Simulation summary

Cu2SnV3(PO4)6 in P1, No. 1 was studied in r2SCAN+U, where its average Cu Bader charge equals 1.09 e, its average Sn Bader charge equals 2.76 e, its average V Bader charge equals 2.26 e, its average P Bader charge equals 3.91 e and its average O Bader charge equals -1.47 e.

Li3Pd2Be13 in P-6m2, No. 187 was studied in PBEsol, where its cell volume per atom equals 9.5 A^3/atom.

Zn2InCr3S8 in R-3m, No. 166 (at 600 K) was studied in r2SCAN, where its heat-carrier mean free path (median) equals 83 nm, its thermal-conductivity-weighted median phonon group velocity equals 3.1 km s⁻¹ and its median relaxation time τ of the heat carriers equals 24 ps.

Within r2SCAN, BaPd2P2 in P4/mmm is found to have a bare intraband plasma frequency ħω_p of 4.47 eV, a minimum Drude plasma frequency over polarization directions of 3.46 eV, a position of the lowest plasmon resonance of 12.58 eV, a solar-weighted absorptance of an optically thick sample of 54 %, a fraction of daylight transmitted by a 10-nm-thick film of 52 % and a bandwidth of hyperbolic dispersion of 0.00 eV.

Within r2SCAN, LiAlSe2 (lithium aluminum selenide) in Pna21, No. 33 is found to have an E_hull of 0.0 meV atom⁻¹, a cohesive energy E_c of 3.82 eV/atom and a calculated density of 3.42 g/cm^3.

Within r2SCAN+rVV10, Cs2NaBi in Cmcm, No. 63 is found to have a cell volume per atom of 49.0 A^3/atom.

Within r2SCAN, V2MnFe in P4/mmm, No. 123 is found to have a logarithmic derivative of the magnetic moment with respect to volume of 1.50 and a bulk modulus B of 111 GPa.

Mg on Ga's site in GaAl7O12 in R-3 was studied in DD-RSH-CAM (remark: further charges may be stable), where its (1+/0) defect level above the top of the valence band equals 1.57 eV, its (1+/0) defect level below the bottom of the conduction band equals 7.82 eV, its (0/1-) defect level above the top of the valence band equals 2.13 eV and its (0/1-) defect level below the bottom of the conduction band equals 7.25 eV.

Within r2SCAN, Zr3Ti5N4 in Imm2, No. 44 is found to have a calculated density of 5.737 g/cm^3, a mean nearest-neighbour distance of 2.120 angstrom, a unit cell dimension a of 6.266 angstrom, a b lattice parameter of 7.005 angstrom, a c-axis length of 7.506 angstrom and a Zr–neighbour distance averaged over the 3 closest atoms of 2.234 angstrom.

LaYCN2O2 in P3m1, No. 156 was studied in HSE06+BSE (remark: doubtful), where its E_b^exc of the direct-exciton ground state equals 0.794 eV and its refractive index n at 589 nm with electron-hole interaction equals 2.084.

NaSnBi in P63mc was studied in TASK, where its theoretical smallest direct gap equals 0.275 eV.

Within HSE06, Cu3AgZn2Si2Te8 in C2 (+1% biaxial strain in the (010) plane) is found to have a theoretical band-gap energy of 0.99 eV.